With HSE, we obtain for UCoSb2 (#129) (remark: not the ground state; doubtful) a conventional cell volume of 175.4 Å³ and a number of formula units Z of 2.
Calculations on Sc3Au9Zn2 (Immm) with r²SCAN yield a cell volume V of 513.5 Å³, a number of atoms in the cell of 28 and a volume per atom of 18.34 Å³.
Calculations on Li3UF6 (#63) with HSE yield a volume of the conventional unit cell of 428.0 Å³ and a number of atoms in the cell of 40.
Calculations on NICl (#2) with PET-OMat-S+D3(BJ) (machine-learned potential) yield a cell volume V of 189.6 Å³ and a number of formula units Z of 2.
With GGA-PBEsol, we obtain for Sr3Ti2SnO9 (#164) a volume of the unit cell of 185.2 Å³, a number of atoms in the cell of 15 and a volume per atom of 12.35 Å³.
Calculations on Sc2Ti3Ir (#166) with r²SCAN yield a cell volume V (hexagonal axes, 18 atoms) of 338.0 Å³ and a volume per atom of 18.78 Å³.
With mBEEF, we obtain for layered perovskite distrontium titanate a volume of the unit cell of 192.8 Å³ and a number of formula units Z of 2.
With r²SCAN, we obtain for ScOBr (scandium oxide bromide) (#129) a unit-cell volume (6 atoms) of 112.5 Å³.
Calculations on Cs2AuCl4 (#139) with GGA-PBEsol yield a volume of the conventional unit cell (Z = 2) of 445.5 Å³.
With LAK, we obtain for ordered Ga0.75Al0.25N (#156) a cell volume of 91.54 Å³ and a number of atoms in the cell of 8.
With r2SCAN+rVV10, we obtain for SrAg2GeSi (#42) a cell volume (Z = 4) of 410.2 Å³.
Calculations on La5Au (#123) with r2SCAN+rVV10+SOC yield a unit cell volume of 193.6 Å³ and a number of formula units Z of 1.
With GGA-PBE, we obtain for CsCl-type CsI (Pm-3m) a unit cell volume of 101.9 Å³, a number of atoms in the cell of 2 and a volume per atom of 50.95 Å³.
With GGA-PBEsol, we obtain for MoTiAl2 (#123) a cell volume V of 60.62 Å³ and a number of formula units Z of 1.
With LDA, we obtain for ordered PbTe0.5Se0.5 (#123) a unit-cell volume of 122.4 Å³ and a number of atoms in the cell of 4.
With r²SCAN, we obtain for SrNi10As6 (Pnma) a unit cell volume of 984.6 Å³, a number of atoms in the cell of 68 and a volume per atom of 14.48 Å³.
Calculations on Sc2In2AlN5 (#160) with GGA-PBEsol yield a unit cell volume (hexagonal axes) of 334.8 Å³ and a number of formula units Z of 3.
With r²SCAN, we obtain for CaMg3S4 (#166) a cell volume (hexagonal axes, Z = 3) of 453.8 Å³ and a volume per atom of 18.91 Å³.
With r²SCAN, we obtain for Ca2BN2(N3) (P4/mmm) a unit cell volume (Z = 1) of 111.3 Å³.
Calculations on GdHf6NbO16 (#1) with r²SCAN yield a volume of the conventional unit cell (24 atoms) of 281.3 Å³.
With r²SCAN, we obtain for YbMn4Al8 (#139) a unit cell volume of 402.5 Å³, a number of formula units Z of 2 and a volume per atom of 15.48 Å³.
With LDA, we obtain for Sc3PtO (#221) a conventional cell volume of 75.81 Å³ and a number of formula units Z of 1.
Calculations on BeMn2F6 (#68) with r2SCAN+U yield a conventional cell volume of 377.3 Å³ and a number of atoms in the cell of 36.
With r²SCAN, we obtain for KRbMgZn2Se4 (#8) a conventional cell volume of 466.9 Å³ and a number of atoms in the cell of 18.
With GGA-PBE, we obtain for Fe2H (#58) a unit-cell volume of 48.06 Å³ and a number of formula units Z of 2.
Calculations on Zn2GaIn3O8 (#166) with MACE-MPA-0+D3(BJ) (machine-learned potential) yield a unit cell volume (hexagonal axes) of 519.6 Å³ and a number of atoms in the cell of 42.
With PET-OMat-S (machine-learned potential), we obtain for Pd2Co3Pt2Ni (#119) a cell volume of 213.0 Å³ and a number of atoms in the cell of 16.
With r²SCAN, we obtain for KFeF3 (potassium iron trifluoride) (#140) a unit cell volume of 277.0 Å³ and a number of formula units Z of 4.
With PBE+D3(BJ), we obtain for TaSnSe4 (P2/m) a cell volume of 145.4 Å³ and a number of atoms in the cell of 6.
With HSE, we obtain for KCa2TaO5 (Immm) a conventional cell volume (Z = 2) of 259.0 Å³.
With r2SCAN+rVV10, we obtain for C16H13IN2O (#2) a unit cell volume of 673.9 Å³, a number of atoms in the cell of 66 and a volume per atom of 10.21 Å³.
With LDA, we obtain for PdPt (#166) a unit-cell volume (hexagonal axes) of 86.37 Å³, a number of formula units Z of 3 and a volume per atom of 14.40 Å³.